Computed values

According to r2SCANh, Hf3PdPtAuAl2Sb [P3m1] has a net magnetic moment μ of 0.00 μ_B/atom. At the r2SCAN+rVV10 level, Tl2TaCl6 [C2/m] shows a net magnetic moment μ of 0.00 μ_B/atom. According to r2SCAN meta-GGA, Fe6Rh3N [R-3m] has a net magnetic moment μ of 2.01 μ_B/atom. According to r2SCAN meta-GGA, Ir4Si3 [Ia-3d] has a net magnetic moment μ of 0.00 μ_B/atom. At the r2SCAN meta-GGA level, RbCu6As2 [I4/mmm] shows a net magnetic moment μ of 0.00 μ_B/atom. At the r2SCAN meta-GGA level, MgCd2S3 [Cmc21] shows a net magnetic moment μ of 0.00 μ_B/atom. At the r2SCAN meta-GGA level, ScMnPd14 [P4/mmm] shows a net magnetic moment μ of 0.40 μ_B/atom. At the HSE06 hybrid DFT level, Zr3Ti3CN2 [P31m] (1 + 1 superlattice) (remark: doubtful) shows a net magnetic moment μ of 0.23 μ_B/atom.